AgRhS2 [P21/m]; r²SCAN + SOC (remark: The undoped crystal's own electrons and holes change the coefficient by 10 μV/K or more up to 10¹⁸ per cm³ at 600 K and up to 10¹⁹ at 900 K, and the second set's often at heavier doping and lower temperature too. Those values, of which some even have their sign reversed, hang on the gap, and on giving electrons and holes the same relaxation time. r2SCAN usually makes a gap too narrow. HSE06 gives these bands a gap of 1.62 eV); undoped carriers of each sign (600 K): 5.1e+16 per cm³; undoped carriers of each sign (900 K): 1.7e+18 per cm³
AgInTe2 [I-42d]; HSE06 + SOC; undoped carriers of each sign (600 K): 3.8e+15 per cm³; undoped carriers of each sign (900 K): 1e+17 per cm³
L12 scandium trialuminide; r²SCAN + SOC (remark: The undoped crystal's own electrons and holes change the coefficient by 10 μV/K or more up to 10²¹ per cm³ at 300 K, up to 10²¹ at 600 K and up to 10²¹ at 900 K, and the second set's often at heavier doping and lower temperature too. Those values hang on the overlap, and on giving electrons and holes the same relaxation time. r2SCAN can close a real gap. HSE06 gives these bands no gap); undoped carriers of each sign (300 K): 6e+21 per cm³; undoped carriers of each sign (600 K): 6e+21 per cm³; undoped carriers of each sign (900 K): 6.1e+21 per cm³
GeOSr3 [Pnma]; r²SCAN + SOC (remark: The undoped crystal's own electrons and holes change the coefficient by 10 μV/K or more up to 10¹⁸ per cm³ at 600 K and up to 10¹⁹ at 900 K, and the second set's often at heavier doping and lower temperature too. Those values hang on the gap, and on giving electrons and holes the same relaxation time. r2SCAN usually makes a gap too narrow. HSE06 gives these bands a gap of 0.70 eV); undoped carriers of each sign (300 K): 1.7e+14 per cm³; undoped carriers of each sign (600 K): 1.2e+17 per cm³; undoped carriers of each sign (900 K): 1.7e+18 per cm³
KPSe5Ti [C2/m]; r²SCAN + SOC (remark: The undoped crystal's own electrons and holes change the coefficient by 10 μV/K or more up to 10¹⁹ per cm³ at 900 K, and the second set's often at heavier doping and lower temperature too. Those values hang on the gap, and on giving electrons and holes the same relaxation time. r2SCAN usually makes a gap too narrow. HSE06 gives these bands a gap of 1.63 eV); undoped carriers of each sign (600 K): 1.8e+16 per cm³; undoped carriers of each sign (900 K): 9.8e+17 per cm³
silver titanate [C2/c]; r²SCAN + SOC; undoped carriers of each sign (900 K): 2e+16 per cm³
Cu2GaAlSe2S2 [C2]; r²SCAN + SOC; undoped carriers of each sign (900 K): 1.4e+16 per cm³
1T-platinum(IV) sulfide; r²SCAN + SOC (remark: The undoped crystal's own electrons and holes change the coefficient by 10 μV/K or more up to 10¹⁸ per cm³ at 600 K and up to 10¹⁹ at 900 K, and the second set's often at heavier doping and lower temperature too. Those values, of which some even have their sign reversed, hang on the gap, and on giving electrons and holes the same relaxation time. r2SCAN usually makes a gap too narrow. HSE06 gives these bands a gap of 1.29 eV); undoped carriers of each sign (600 K): 7.4e+16 per cm³; undoped carriers of each sign (900 K): 2.4e+18 per cm³
MoO3 [Pc]; r²SCAN + SOC; undoped carriers of each sign (900 K): 2.2e+16 per cm³
Ba7Bi4O [C2/m]; r²SCAN + SOC (remark: The undoped crystal's own electrons and holes change the coefficient by 10 μV/K or more up to 10¹⁸ per cm³ at 600 K and up to 10¹⁹ at 900 K, and the second set's often at heavier doping and lower temperature too. Those values, of which some even have their sign reversed, hang on the gap, and on giving electrons and holes the same relaxation time. r2SCAN usually makes a gap too narrow. HSE06 gives these bands a gap of 1.09 eV); undoped carriers of each sign (600 K): 4e+16 per cm³; undoped carriers of each sign (900 K): 1.6e+18 per cm³
La3P5Ti [P63/mcm]; HSE06 + SOC; undoped carriers of each sign (300 K): 1.8e+21 per cm³; undoped carriers of each sign (600 K): 1.8e+21 per cm³; undoped carriers of each sign (900 K): 1.9e+21 per cm³
HfNi4Sb4Ti2 [I-42m]; r²SCAN + SOC (remark: The undoped crystal's own electrons and holes change the coefficient by 10 μV/K or more up to 10¹⁸ per cm³ at 600 K and up to 10¹⁹ at 900 K, and the second set's often at heavier doping and lower temperature too. Those values, of which some even have their sign reversed, hang on the gap, and on giving electrons and holes the same relaxation time. HSE06 gives these bands a gap of 0.88 eV); undoped carriers of each sign (600 K): 2.4e+17 per cm³; undoped carriers of each sign (900 K): 5.9e+18 per cm³
niobium tetrabromide [C2/m]; r²SCAN + SOC (remark: The undoped crystal's own electrons and holes change the coefficient by 10 μV/K or more up to 10¹⁸ per cm³ at 600 K and up to 10¹⁹ at 900 K, and the second set's often at heavier doping and lower temperature too. Those values, of which some even have their sign reversed, hang on the gap, and on giving electrons and holes the same relaxation time. r2SCAN usually makes a gap too narrow. HSE06 gives these bands a gap of 1.75 eV; The holes are so heavy that they may hop rather than move in bands, which the calculation assumes); undoped carriers of each sign (600 K): 4.2e+16 per cm³; undoped carriers of each sign (900 K): 2e+18 per cm³
BaAgAuGeSe4 [C2]; r²SCAN + SOC (remark: The undoped crystal's own electrons and holes change the coefficient by 10 μV/K or more up to 10¹⁸ per cm³ at 600 K and up to 10¹⁹ at 900 K, and the second set's often at heavier doping and lower temperature too. Those values hang on the gap, and on giving electrons and holes the same relaxation time. r2SCAN usually makes a gap too narrow. HSE06 gives these bands a gap of 0.81 eV); undoped carriers of each sign (300 K): 5.3e+15 per cm³; undoped carriers of each sign (600 K): 6.2e+17 per cm³; undoped carriers of each sign (900 K): 4.2e+18 per cm³
PtSiTi [Pnma]; r²SCAN + SOC (remark: The undoped crystal's own electrons and holes change the coefficient by 10 μV/K or more up to 10²¹ per cm³ at 300 K, up to 10²¹ at 600 K and up to 10²¹ at 900 K, and the second set's often at heavier doping and lower temperature too. Those values hang on the overlap, and on giving electrons and holes the same relaxation time. HSE06 gives these bands no gap); undoped carriers of each sign (300 K): 2e+20 per cm³; undoped carriers of each sign (600 K): 4e+20 per cm³; undoped carriers of each sign (900 K): 7.3e+20 per cm³
AlPSi [R3m]; HSE06 + SOC; undoped carriers of each sign (900 K): 2.8e+15 per cm³